{"compound": "glassy Si0.66Mg0.2Ge0.14Ox", "method": "r2SCAN+rVV10", "remark": "a learned potential made the glass; the cells have voids", "vibrational entropy at 300 K [k_B per atom]": 1.85, "zero-point energy [meV/atom]": 95.9}
{"compound": "glassy tin indium oxide (In/(Sn+In) = 0.48)", "method": "r2SCAN+rVV10", "remark": "a learned potential made the glass", "vibrational entropy at 300 K [k_B per atom]": 2.50, "zero-point energy [meV/atom]": 65.1}
{"compound": "amorphous Si75La11Ba8K6 oxide", "method": "r2SCAN+rVV10", "remark": "a learned potential made the glass", "vibrational entropy at 300 K [k_B per atom]": 2.07, "zero-point energy [meV/atom]": 93.0}
{"compound": "glassy Ti0.49Hf0.28Ta0.23Ox", "method": "r2SCAN+rVV10", "remark": "a learned potential made the glass", "vibrational entropy at 300 K [k_B per atom]": 2.24, "zero-point energy [meV/atom]": 72.6}
{"compound": "glassy Se0.4Te0.35Ge0.15P0.1", "method": "r2SCAN+rVV10", "remark": "a learned potential made the glass", "vibrational entropy at 300 K [k_B per atom]": 5.20, "zero-point energy [meV/atom]": 26.0}
{"compound": "amorphous Ge24Te76", "method": "r2SCAN+rVV10", "remark": "a learned potential made the glass", "vibrational entropy at 300 K [k_B per atom]": 5.83, "zero-point energy [meV/atom]": 19.5}
{"compound": "glassy arsenic-selenium (20 at.% As and 80 at.% Se)", "method": "r2SCAN+rVV10", "remark": "a learned potential made the glass", "vibrational entropy at 300 K [k_B per atom]": 5.24, "zero-point energy [meV/atom]": 25.0}
{"compound": "glassy Ta0.65Zr0.27Si0.08Ox", "method": "r2SCAN+rVV10", "remark": "a learned potential made the glass", "vibrational entropy at 300 K [k_B per atom]": 2.35, "zero-point energy [meV/atom]": 73.4}
{"compound": "amorphous Fe68B16Ni12Mo2Si2", "method": "r²SCAN", "remark": "a learned potential made the glass", "vibrational entropy at 300 K [k_B per atom]": 3.13, "zero-point energy [meV/atom]": 46.3}
{"compound": "glassy aluminum silicon hafnium oxynitride (Al0.49Si0.28Hf0.23O0.823N0.621)", "method": "r2SCAN+rVV10", "remark": "a learned potential made the glass", "vibrational entropy at 300 K [k_B per atom]": 1.72, "zero-point energy [meV/atom]": 91.0}
{"compound": "glassy Si0.38B0.34Al0.28Ox", "method": "r2SCAN+rVV10", "remark": "a learned potential made the glass; the cells have voids", "vibrational entropy at 300 K [k_B per atom]": 1.68, "zero-point energy [meV/atom]": 109}
{"compound": "amorphous Si78Al22 oxynitride with 60% N", "method": "r2SCAN+rVV10", "remark": "a learned potential made the glass", "vibrational entropy at 300 K [k_B per atom]": 1.37, "zero-point energy [meV/atom]": 106}